| Formula | Symmetry | Case | Theory | Remark | Result |
|---|---|---|---|---|---|
| K3FeO3 (potassium iron oxide) | C2/m | for T = 300 K | r2SCAN+U | - | cubic forces at classical thermal displacements percent of harmonic 22; four phonon percent of heat carrying phonons scattering 17; tunnelling percent of conductivity 30 |
| LaCo2PN | Cmcm | - | DFT-r2SCAN | - | colour CIELAB (L*) 71; colour CIELAB (a*) 2; colour CIELAB (b*) 3; colour CIELAB (C*) 4 |
| TiMn6Al5 | Immm | - | DFT-r2SCAN | - | resistivity times mean free path along worst axis 23.3 ×10⁻¹⁶ Ω m²; spin polarisation of current 78 % |
| Ti2VCo | Fm-3m | - | DFT-r2SCAN | - | colour CIELAB (L*) 79; colour CIELAB (a*) -1; colour CIELAB (b*) -2; colour CIELAB (C*) 2 |
| Ca5PdAg4 intermetallic | P4/mmm | - | DFT-PBEsol | - | volume 23 Å³/atom |
| CaAl4O7 (calcium aluminum oxide) | C2/c | Al-on-Ca antisite (Al_Ca), Δμ at the growth limit of lowest defect ΔH_f | r2SCAN with HSE06 band edges | further charges may be stable | formation energy with Fermi level in mid gap 1.51 eV |
| Ir3PtAl4 intermetallic | P2/m | - | rSCAN | - | density of states within about 0.2 eV of the Fermi level 0.324 states/eV per atom |
| La3Au7Ge4 | C2/m | - | DFT-r2SCAN | - | elastic constant (C46) -19.6 GPa |